Calculated properties

cubic Hf3Ag (space group Pm-3m, cubic) / r2SCAN (remark: the magnetic order is undecided) / total spin moment per formula unit: 0.00 μB
PtMn (space group P4/mmm) / WC (remark: other calculations of this phase find no net moment) / net magnetic moment: 4.38 μB/formula unit
tetragonal Pb3Mn2Ru2O12 (space group P-4m2, tetragonal) / r2SCAN+rVV10 / net moment m per formula unit: 0.10 Bohr magnetons
tetragonal Pt4In (space group P4/mmm, tetragonal) / r2SCAN / total magnetic moment: 0.00 μB per formula unit
monoclinic MoZr2Se3Te3 (space group Cm, monoclinic) / BEEF-vdW (remark: not the ground state) / net moment m per formula unit: 2.20 Bohr magnetons
tetragonal AgMnO2 (space group I-42d, tetragonal) / r2SCAN+U / magnetic moment: 0.00 μB per formula unit
tetragonal CoNi2Hg (space group P4/mmm, tetragonal) / PBEsol+SOC (remark: another spin order may be lower) / magnetic moment per formula unit: 2.59 μB
CuNbI6 (space group P1) / r2SCAN+rVV10 / total magnetic moment: 0.00 μB/formula unit
BaPdS2 (space group Cmcm) / r2SCAN+rVV10 / magnetic moment: 0.00 μB/formula unit
cubic Cs6ZnTl6Ge6 (space group Pa-3, cubic) / r2SCAN / magnetic moment: 0.00 μB/formula unit
hexagonal Na2ThF6 (space group P-62m, hexagonal) / r2SCAN / total magnetic moment per formula unit: 0.00 μB
orthorhombic lead palladium oxide (space group Imma, orthorhombic) / r2SCAN+rVV10 / magnetic moment: 0.00 μB/formula unit
cubic GdAuZn2 (space group Fm-3m, cubic) / r2SCAN / magnetic moment: 0.00 μB/formula unit
orthorhombic Ca3AsN / PBE / magnetic moment: 0.00 μB/formula unit
tetragonal PtPb2 (space group I4/mmm, tetragonal) / PBE / net magnetic moment: 0.00 μB per formula unit
Mn2Co8Al5In (space group P2/m) / HSE06 (remark: another spin order may be lower) / total spin moment per formula unit: 15.68 μB